First-principles data

We ran DFT-r2SCAN on LiLuSn$_2$ in No. 63 and found that its cell volume V is 364.3 Å³ and its number of atoms in the cell is 16.
We ran DFT (LDA) on ZrS$_2$ (zirconium(IV) sulfide) in No. 186 and found that its unit cell volume is 128.0 Å³, its number of formula units Z is 2 and its volume per atom is 21.33 Å³.
When B1 potassium iodide is calculated with DFT (LDA), the volume of the unit cell is 314.0 Å³ and the number of formula units Z is 4.
When Ge$_2$BiSbTe$_2$Se$_3$ in No. 8 is calculated with SevenNet-0 (machine-learned potential), the cell volume (Z = 2) is 547.8 Å³.
We ran DFT-PBEsol on ReAlSi in No. 107 and found that its unit cell volume (6 atoms) is 80.58 Å³.
We ran GFN1-xTB (tight binding) on Ga$_3$InO$_6$ in No. 146 and found that its unit cell volume (hexagonal axes) is 331.9 Å³, its number of formula units Z is 3 and its volume per atom is 11.06 Å³.
We ran DFT-PBEsol on MgGa2S2Te2 in P1 and found that its unit cell volume is 186.3 Å³ and its number of atoms in the cell is 7.
When ordered Sn$_{0.5}$Ge$_{0.5}$ in No. 164 is calculated with GFN1-xTB (tight binding), the unit cell volume is 114.1 Å³ and the number of atoms in the cell is 4.
When Ca$_3$MgO in No. 221 is calculated with BLYP, the cell volume (5 atoms) is 125.3 Å³ and the volume per atom is 25.05 Å³.
When vacancy-ordered double perovskite potassium iodoplatinate in No. 225 is calculated with DFT-PBE, the volume of the unit cell is 1485 Å³ and the number of formula units Z is 4.
When Ag2PrSi2 in #139 is calculated with DFT-r2SCAN, the volume of the conventional unit cell is 193.2 Å³, the number of atoms in the cell is 10 and the volume per atom is 19.32 Å³.
When InRe$_7$Te$_8$Se$_8$Cl$_{32}$ in No. 1 is calculated with HSE06+D3, the unit-cell volume is 1530 Å³ and the number of formula units Z is 1.
We ran r²SCAN+D4 on C$_3$H$_6$S$_3$ in No. 31 and found that its volume of the unit cell is 272.6 Å³ and its number of atoms in the cell is 24.
We ran DFT-r2SCAN on Sc14ZrAl in Amm2 and found that its volume of the unit cell (32 atoms) is 771.5 Å³.
We ran r²SCAN+rVV10 on CrIr2O7 in Immm and found that its unit cell volume (Z = 4) is 449.2 Å³ and its volume per atom is 11.23 Å³.
When Ga2S3 in Cmc21 is calculated with r²SCAN+rVV10, the cell volume is 2089 Å³ and the number of formula units Z is 16.
When HfGe$_2$Si$_3$N$_8$ in No. 166 is calculated with DFT-r2SCAN, the volume of the conventional unit cell (hexagonal axes) is 406.8 Å³ and the number of formula units Z is 3.
When MoP in P-6m2 is calculated with DFT-PBE, the unit cell volume (Z = 1) is 29.38 Å³ and the volume per atom is 14.69 Å³.
We ran DFT-PBEsol on Co$_2$ZnSi in No. 225 and found that its unit cell volume is 171.0 Å³ and its number of atoms in the cell is 16.
We ran DFT-PBE on ScGa$_3$Al$_2$N$_6$ in No. 8 and found that its volume of the unit cell is 284.1 Å³ and its number of formula units Z is 2.
We ran MACE-MPA-0 (machine-learned potential) on BaSrSn2Se6 in Amm2 and found that its cell volume is 552.7 Å³ and its number of formula units Z is 2.
When InHI$_2$ in No. 71 is calculated with DFT-r2SCAN, the unit cell volume is 245.0 Å³, the number of atoms in the cell is 8 and the volume per atom is 30.63 Å³.
We ran DFT (LDA) on RbKS$_3$ in No. 36 and found that its volume of the conventional unit cell is 513.0 Å³ and its number of formula units Z is 4.
When In$_2$ZnSnN$_4$ in No. 6 is calculated with SCAN+rVV10, the unit cell volume is 115.8 Å³ and the number of atoms in the cell is 8.
We ran r²SCAN+rVV10 on KAuS in No. 139 and found that its cell volume V (24 atoms) is 736.1 Å³.
We ran optB86b-vdW on IrPdPtAgO$_6$ in No. 146 and found that its cell volume (hexagonal axes, 30 atoms) is 354.8 Å³.
We ran DFT-HSE06 on KLi$_4$CuO$_2$Se in No. 123 and found that its volume of the unit cell is 149.2 Å³ and its number of atoms in the cell is 9.
We ran DFT (LDA) on Rb$_2$MgI$_3$Cl in No. 71 and found that its unit cell volume is 508.1 Å³, its number of formula units Z is 2 and its volume per atom is 36.30 Å³.
We ran DFT-PBEsol on Ru2Cu in I4/mcm and found that its cell volume V (Z = 4) is 156.0 Å³ and its volume per atom is 13.00 Å³.
We ran DFT-HSE06 on BaSnGeSbAs in No. 77 and found that its unit cell volume (Z = 4) is 635.0 Å³ and its volume per atom is 31.75 Å³.
When ordered CdS$_{0.5}$Se$_{0.25}$Te$_{0.25}$ in No. 99 is calculated with DFT-PBEsol, the unit cell volume is 180.2 Å³ and the number of atoms in the cell is 8.
When Ti4AuZnC2 in P-6m2 is calculated with DFT-HSE06, the volume of the conventional unit cell is 109.6 Å³ and the number of formula units Z is 1.